Computed values

Calculations on NaZn₂ (space group #191) with PBEsol yield a unit-cell volume (Z = 1) of 53.76 Å³.